DFT results

We ran r²SCAN+rVV10 on La$_4$BiPTe$_2$ [P2/m, #10] and found that its ⟨q$_{Bader}$⟩(La) is 1.57 e, its ⟨q$_{Bader}$⟩(Bi) is -1.60 e, its ⟨q$_{Bader}$⟩(P) is -1.90 e and its ⟨q$_{Bader}$⟩(Te) is -1.38 e.
When SrPt$_2$CuGa$_4$ [R$\bar{3}$m, #166] is calculated with r²SCAN, the elastic tensor component C$_{11}$ is 163 GPa, the elastic tensor component C$_{12}$ is 88.1 GPa, the elastic tensor component C$_{13}$ is 40.0 GPa, the elastic tensor component C$_{33}$ is 108 GPa, the elastic tensor component C$_{44}$ is 24.9 GPa and the elastic tensor component C$_{14}$ is -24.6 GPa.
When BaY$_2$O$_4$ [Pnma, #62] is calculated with HSE, the calculated direct gap E$_g$^dir is 4.86 eV, the calculated E$_g$ (with SOC) is 4.85 eV, the theoretical density is 5.81 g/cm^3 and the E$_{hull}$ (compound itself excluded from the hull) is -19 meV per atom.
We ran r²SCAN+rVV10 on C$_{14}$H$_{14}$O$_3$ [P$\bar{1}$, #2] and found that its d$_{NN}$(C–H) is 1.08 angstrom, its d$_{NN}$(C–O) is 1.21 angstrom and its distance between nearest carbon atoms is 1.33 angstrom.